First-principles data

Calculations on Sb₂S (P3̄m1) with r2SCAN+rVV10 yield a ⟨q_Bader⟩(Sb) of 0.43 e and a ⟨q_Bader⟩(S) of -0.86 e.
With MACE-MPA-0 (machine-learned potential), we obtain for Ir₂NiCoAl₄ (Cmmm) an isotropic shear modulus μ (Hill approximation) of 101.4 GPa, a VRH-averaged elastic modulus E of 262.6 GPa, a Voigt-Reuss-Hill Poisson ratio ν_VRH of 0.295, a longitudinal wave velocity of the polycrystalline aggregate of 5.935 km/s, a transverse acoustic velocity vT in polycrystalline form of 3.202 km/s and an elastic Debye temperature θD of 454.9 K.